At the r²SCAN level, tetragonal La2NiPt3Zn4 (space group P-4m2) shows a plasma frequency ωp of 4.21 eV, a vF,rms of 5.54 ×10⁵ m/s, a product of electrical resistivity ρ and carrier mean free path λ of 15.9 ×10⁻¹⁶ Ω m², a minimum plasma frequency of 3.74 eV, a maximum Drude plasma frequency of 4.43 eV and a ρλ product along the best axis of 14.2 ×10⁻¹⁶ Ω m².
At the vdW-DF3-opt2 level, monoclinic Zr3Ti6C2N (space group C2/m) (remark: doubtful: it includes the strain energy of another functional's geometry) shows a formation energy of -0.69 eV per atom.
At the HSE06 level, cubic AgNi4S8 (space group F-43m) shows a calculated energy gap of 0.00 eV.
At the r²SCAN level, hexagonal dysprosium(III) hydride shows a mean atomic volume of 9.5 Å^3/atom.